Task: estimate the PBE result for a (112̄0) slab of NiAs-type IrTe.
Answer: work function 4.37 eV

Q: What does r²SCAN give for the (0001) surface of LaThN2 [P63/mmc]?
A: The work function is 2.89 eV.

Task: estimate the r²SCAN result for a (001) slab of PdTi [Cmcm].
Answer: work function 4.20 eV

Q: What does r2SCAN+rVV10 give for a (101) slab of RhSiY [Pnma]?
A: The work function is 2.97 eV.

Task: estimate the PBEsol result for the (010) surface of HfPtSi2 [Pmc21] (13.6 Å film).
Answer: work function 3.45 eV

Q: What does r²SCAN give for a (112̄0) slab of AuMg₃ [P6₃/mmc]?
A: The work function is 3.98 eV.

Task: estimate the r²SCAN result for a (101̄1) slab of BIr [P6₃/mmc].
Answer: work function 5.33 eV

Task: estimate the LDA result for a (0001) slab of CoNi₂ [P3̄m1] (film 6.0 angstroms in thickness).
Answer: work function 5.24 eV

Q: What does PBEsol give for the (110) surface of Ti2TaWN2 [P4mm] (6.5 Å film)?
A: The work function is 3.85 eV.

Q: What does r²SCAN give for a (111) slab of Ga₂Ir [Fm3̄m]?
A: The work function is 4.45 eV.

Task: estimate the LDA result for a (100) slab of Ag₂Y [I4/mmm] (film 3.6 angstroms in thickness).
Answer: work function 3.65 eV

Task: estimate the r²SCAN result for a (001) slab of γ-CuTi-type AgZr (film 6.5 angstroms in thickness).
Answer: work function 3.96 eV

Task: estimate the r²SCAN result for a (112̄0) slab of CGeSi₄ [P3m1] (film 7.3 angstroms in thickness).
Answer: work function 4.96 eV

Q: What does LDA give for a (112̄0) slab of B₂V (~8 Å thick, outermost V replaced by Ta)?
A: The work function is 4.91 eV.

Q: What does r2SCAN+rVV10 give for a (100) slab of Cu₂LiP₂ [I4/mmm]?
A: The work function is 4.28 eV.

Task: estimate the r2SCAN+rVV10 result for a (010) slab of CaSi₃Th [Cmcm].
Answer: work function 2.12 eV

Task: estimate the PBE result for a (100) slab of Ag₂Sn₂Sr [I4/mmm] (film 4.6 angstroms in thickness).
Answer: work function 3.79 eV

Task: estimate the PBE result for a (100) slab of MnP-type NiSi (film 5.1 angstroms in thickness).
Answer: work function 4.72 eV
Measurements on NiSi (Pnma) find a work function of 4.84 eV.

Task: estimate the LDA result for a (110) slab of IrRu [P4/mmm] (film 5.7 angstroms in thickness).
Answer: work function 5.25 eV

Q: What does r²SCAN give for a (011̄2) slab of AlCu₂Ga₂ [P3̄m1]?
A: The work function is 4.53 eV.

Q: What does PBE give for the (110) surface of LaAu [Fm-3m]?
A: The work function is 3.16 eV.

Q: What does PBEsol give for a (110) slab of zinc-blende FeN [F4̄3m] (film 16.2 angstroms in thickness) (remark: doubtful)?
A: The work function is 5.09 eV.

Task: estimate the r2SCAN+rVV10 result for a (103) slab of Ge₂Rh₂Th [I4/mmm].
Answer: work function 4.14 eV

Task: estimate the r²SCAN result for a (010) slab of Mg₃Pd₅ [Pbam].
Answer: work function 3.96 eV